[PET-OMat-S (machine-learned potential)] hexagonal Ge3Si (P6_3mc): unit cell volume (8 atoms) = 183.0 Å³
[GGA-PBEsol] Cd5S2Se3 (I-4m2): unit cell volume = 534.0 Å³, number of formula units Z = 2
[r2SCAN0] monoclinic Ca3Sn2PbSe6 (C2/m): volume of the unit cell = 649.2 Å³, number of formula units Z = 2
[r2SCAN+D3(BJ)] monoclinic Zr2S3Se (Cm): cell volume V = 228.9 Å³, number of formula units Z = 2
[PET-OMat-S (machine-learned potential)] orthorhombic BiVSe4 (Cmcm): unit cell volume = 770.9 Å³, number of atoms in the cell = 24, volume per atom = 32.12 Å³
[PET-MAD-S 1.6 (machine-learned potential)] tetragonal HfScN2 (P4/mmm): unit cell volume (4 atoms) = 45.76 Å³, volume per atom = 11.44 Å³
[vdW-DF2] hexagonal La2O2S: unit cell volume (Z = 1) = 105.8 Å³
[GGA-PBEsol] hexagonal Mg5Co9As7 (P-6): volume of the unit cell = 286.2 Å³, number of formula units Z = 1, volume per atom = 13.63 Å³
[r2SCAN+D4] TaI4Br (Cc): unit cell volume (24 atoms) = 1031 Å³
[r²SCAN] monoclinic Hg6Tl2Te (C2/c): unit cell volume = 1104 Å³, number of formula units Z = 4
[GGA-PBEsol] cubic AlPd3 (Pm-3m): unit-cell volume (4 atoms) = 57.05 Å³
[GGA-PBEsol] MgRh2Zn3Si2 (P3m1): conventional cell volume (8 atoms) = 117.9 Å³